Computed values

Ag3(AsO4)2 [P-1, triclinic] by r²SCAN → calculated band gap of the insulating spin channel 0.41 eV
Sr2Pd5Ag12 [R-3m] by r²SCAN → absorption cross section per unit volume of a small sphere in water from 400 to 700 nm 27 μm²/μm³, absorption cross section per unit volume of a small sphere in water from 700 to 1350 nm 5.9 μm²/μm³
HfTiCu2 [Pmmn, orthorhombic] by r²SCAN → minimum Ti–Cu interatomic distance 2.65 Å, minimum Hf–Cu interatomic distance 2.67 Å
Cu2MgSnTe4 [P-42m, tetragonal] by r2SCAN+rVV10 → mean force-constant self-term for Cu 65 N/m, mean force-constant self-term for Mg 87 N/m, mean force-constant self-term for Sn 133 N/m, mean force-constant self-term for Te 113 N/m